Calculated properties

Q: What does r2SCAN give for Ra5CmO6 (C2/m)?
A: The formation energy relative to the convex hull is 48 meV per atom, the cohesive energy per atom is 4.93 eV/atom, the electronic DOS g(E_F) is 0.19 per eV per atom, the bare Sommerfeld coefficient is 0.55 ×10⁻⁴ k_B/K per atom, the mass per unit volume is 9.38 g/cm^3 and the total magnetic moment is 0.00 μB per formula unit.